Computed values

Task: estimate the HSE06 + SOC result for electron transport in VAgOF4 (No. 14) (remark: The electrons are so heavy that they may hop rather than move in bands, which the calculation assumes).
Answer: maximum S²σ/τ at room temperature 2.7 ×10¹⁰ W/(m K² s), maximum S²σ/τ at 600 K 1.7 ×10¹⁰ W/(m K² s) and maximum S²σ/τ at 900 K 1.2 ×10¹⁰ W/(m K² s)

Task: estimate the r²SCAN + SOC result for p-type carriers in Ag3SeO3F3 (No. 146) (remark: The undoped crystal's own electrons and holes change the coefficient by 10 μV/K or more up to 10²¹ per cm³ at 300 K, up to 10²¹ at 600 K and up to 10²¹ at 900 K, and the second set's often at heavier doping and lower temperature too. Those values, of which some even have their sign reversed, hang on the overlap, and on giving electrons and holes the same relaxation time. r2SCAN can close a real gap. HSE06 gives these bands a gap of 0.95 eV; The holes are so heavy that they may hop rather than move in bands, which the calculation assumes).
Answer: maximum S²σ/τ at room temperature 5.9 ×10¹⁰ W/(m K² s) and maximum S²σ/τ at 600 K 0.42 ×10¹⁰ W/(m K² s)

Q: What does r²SCAN + SOC give for electron transport in monoclinic VLiO3 (remark: The electrons are so heavy that they may hop rather than move in bands, which the calculation assumes)?
A: The maximum S²σ/τ at room temperature is 8.5 ×10¹⁰ W/(m K² s), the maximum S²σ/τ at 600 K is 11 ×10¹⁰ W/(m K² s) and the maximum S²σ/τ at 900 K is 13 ×10¹⁰ W/(m K² s).

Q: What does HSE06 + SOC give for p-type carriers in NaTl-type InNa?
A: The maximum S²σ/τ at room temperature is 0.50 ×10¹⁰ W/(m K² s), the maximum S²σ/τ at 600 K is 1.3 ×10¹⁰ W/(m K² s) and the maximum S²σ/τ at 900 K is 1.5 ×10¹⁰ W/(m K² s).

Task: estimate the HSE06 + SOC result for p-type carriers in chalcopyrite ZnGeN2.
Answer: maximum PF/τ at room temperature with a Seebeck coefficient of at least 100 μV/K in magnitude 19 ×10¹⁰ W/(m K² s)

Task: estimate the r²SCAN + SOC result for electrons in MgIn2Te2Se2 (C2).
Answer: maximum PF/τ at room temperature with a Seebeck coefficient of at least 100 μV/K in magnitude 1.7 ×10¹⁰ W/(m K² s), maximum PF/τ at 600 K with a Seebeck coefficient of at least 100 μV/K in magnitude 6.1 ×10¹⁰ W/(m K² s) and maximum PF/τ at 900 K with a Seebeck coefficient of at least 100 μV/K in magnitude 25 ×10¹⁰ W/(m K² s)

Task: estimate the r²SCAN + SOC result for electron transport in Al7S10 (No. 155).
Answer: maximum S²σ/τ at room temperature 9.3 ×10¹⁰ W/(m K² s), maximum S²σ/τ at 600 K 15 ×10¹⁰ W/(m K² s) and maximum S²σ/τ at 900 K 17 ×10¹⁰ W/(m K² s)

Task: estimate the r²SCAN + SOC result for electron transport in fcc LaH3 (remark: The undoped crystal's own electrons and holes change the coefficient by 10 μV/K or more up to 10¹⁹ per cm³ at 300 K, up to 10²⁰ at 600 K and up to 10²⁰ at 900 K, and the second set's often at heavier doping and lower temperature too. Those values, of which some even have their sign reversed, hang on the gap, and on giving electrons and holes the same relaxation time. r2SCAN usually makes a gap too narrow. HSE06 gives these bands a gap of 0.21 eV).
Answer: maximum S²σ/τ at room temperature 29 ×10¹⁰ W/(m K² s), maximum S²σ/τ at 600 K 91 ×10¹⁰ W/(m K² s) and maximum S²σ/τ at 900 K 150 ×10¹⁰ W/(m K² s)

Task: estimate the r²SCAN + SOC result for electrons in BaWO4 (Cmcm).
Answer: maximum S²σ/τ at room temperature 7.5 ×10¹⁰ W/(m K² s), maximum S²σ/τ at 600 K 20 ×10¹⁰ W/(m K² s) and maximum S²σ/τ at 900 K 34 ×10¹⁰ W/(m K² s)

Task: estimate the HSE06 + SOC result for electron transport in NaAuI4O12 (No. 1).
Answer: maximum S²σ/τ at room temperature 12 ×10¹⁰ W/(m K² s), maximum S²σ/τ at 600 K 14 ×10¹⁰ W/(m K² s) and maximum S²σ/τ at 900 K 12 ×10¹⁰ W/(m K² s)

Task: estimate the r²SCAN + SOC result for electron transport in BeGeAsP (No. 9) (remark: The undoped crystal's own electrons and holes change the coefficient by 10 μV/K or more up to 10¹⁸ per cm³ at 900 K, and the second set's often at heavier doping and lower temperature too. Those values hang on the gap, and on giving electrons and holes the same relaxation time. r2SCAN usually makes a gap too narrow. HSE06 gives these bands a gap of 1.33 eV).
Answer: maximum PF/τ at room temperature with a Seebeck coefficient of at least 100 μV/K in magnitude 5.0 ×10¹⁰ W/(m K² s) and maximum PF/τ at 600 K with a Seebeck coefficient of at least 100 μV/K in magnitude 19 ×10¹⁰ W/(m K² s)

Q: What does HSE06 + SOC give for electron transport in BiSe2 (No. 12)?
A: The maximum S²σ/τ at room temperature is 4.9 ×10¹⁰ W/(m K² s), the maximum S²σ/τ at 600 K is 14 ×10¹⁰ W/(m K² s) and the maximum S²σ/τ at 900 K is 24 ×10¹⁰ W/(m K² s).